Calculations on PdCuBiO in P4/nmm with PBEsol+DMFT yield a Sommerfeld coefficient γ of 6.076 mJ/(mol K²).